{"compound": "ScMnLa2Se5", "space_group": "Cmc2_1", "method": "r²SCAN", "net moment [μB/formula unit]": 0.00}
{"compound": "InFeF5", "space_group": "Cmcm", "method": "PBE+U", "total magnetic moment [μB/formula unit]": 0.00}
{"compound": "Rh3TaSi", "space_group": "C2/m", "method": "r²SCAN", "magnetic moment per formula unit [μB]": 0.00}
{"compound": "Sc8Zr4Co2Ru3Al", "space_group": "Immm", "method": "r²SCAN", "net moment [μB/formula unit]": 0.00}
{"compound": "CrFeO2Cl2", "space_group": "Pmm2", "method": "r2SCAN+U+rVV10", "total magnetic moment [μB per formula unit]": 3.0}
{"compound": "In2BaSb2", "space_group": "P6_3/mmc", "method": "r2SCAN+rVV10", "magnetic moment [μB per formula unit]": 0.00}
{"compound": "Ga3Sc6Au2AgO15", "space_group": "P-6m2", "method": "r²SCAN", "net magnetic moment [μB/formula unit]": 0.00}
{"compound": "Bi2FeGaO6", "space_group": "R3", "method": "GGA-PBEsol", "remark": "other calculations of this phase find no net moment", "total spin moment per formula unit [μB]": 5.0}
{"compound": "Ga6In2Co", "space_group": "Fm-3m", "method": "r²SCAN", "total spin moment [μB per formula unit]": 0.00}
{"compound": "Rh2NiHf", "space_group": "P4/mmm", "method": "r²SCAN", "total magnetic moment [μB/formula unit]": 0.98}
{"compound": "2H delafossite AlAgO2", "method": "r2SCAN+U+rVV10", "magnetic moment [μB per formula unit]": 0.00}
{"compound": "LaZn3As3", "space_group": "Pnma", "method": "r2SCAN+rVV10", "net moment per formula unit [μB]": 0.00}
{"compound": "Fe2AgSr3O8", "space_group": "Pmm2", "method": "r²SCAN", "net magnetic moment [μB per formula unit]": 0.00}
{"compound": "AgCoRu2", "space_group": "Pmmm", "method": "GGA-PBE", "remark": "doubtful; another spin order may be lower", "magnetic moment [μB/formula unit]": 0.96}
{"compound": "NaMn3O6", "space_group": "P1", "method": "r²SCAN", "net moment m per formula unit [μB]": 5.0}
{"compound": "InGa3N4", "space_group": "P-43m", "method": "HSE06", "magnetic moment [μB per formula unit]": 0.00}